{"formula": "hexagonal Ag₂Nb₂(P₂O₇)₃", "sg": "P6₃/m", "xc": "r²SCAN shifted to the HSE06 gap", "calculated E_onset − Eg [eV]": 0.15, "optical absorption edge at 10 μm⁻¹ (direct transitions only) [eV]": 2.85, "direct-transition absorption coefficient α(589 nm) [per μm]": 0.00, "ideal solar cell efficiency for a 0.5 μm thick absorber with direct absorption only [%]": 7.7}
{"formula": "monoclinic Mg₂Sn₂As₃P", "sg": "C2", "xc": "r²SCAN+rVV10 shifted to the HSE06 gap", "calculated E_onset − Eg [eV]": 0.12, "optical absorption edge at 10 μm⁻¹ (direct transitions only) [eV]": 2.40, "direct-transition absorption coefficient α(589 nm) [per μm]": 5.1, "ideal solar cell efficiency for a 0.5 μm thick absorber with direct absorption only [%]": 28.2}
{"formula": "monoclinic Sr₂Cu₂ZrSe₅", "sg": "C2/m", "xc": "r²SCAN shifted to the HSE06 gap", "calculated E_onset − Eg [eV]": 0.24, "optical absorption edge at 10 μm⁻¹ (direct transitions only) [eV]": 2.17, "direct-transition absorption coefficient α(589 nm) [per μm]": 5.0, "ideal solar cell efficiency for a 0.5 μm thick absorber with direct absorption only [%]": 17.8}
{"formula": "monoclinic InF₂", "sg": "C2/c", "xc": "r²SCAN shifted to the HSE06 gap", "calculated E_onset − Eg [eV]": 1.04, "optical absorption edge at 10 μm⁻¹ (direct transitions only) [eV]": 3.99, "direct-transition absorption coefficient α(589 nm) [per μm]": 0.079, "ideal solar cell efficiency for a 0.5 μm thick absorber with direct absorption only [%]": 6.6}